Crystal  Space group  Theory  Phonon free energy at 50 K [meV atom⁻¹]  Phonon free energy at 100 K [meV atom⁻¹]  Phonon free energy at 200 K [meV atom⁻¹]  Phonon free energy at 298 K [meV atom⁻¹]  Phonon free energy at 600 K [meV atom⁻¹]  Phonon free energy at 1000 K [meV atom⁻¹]
rhombohedral Cu3(PO4)F3  R3, rhombohedral  r²SCAN  69  66  54  33  -64  -246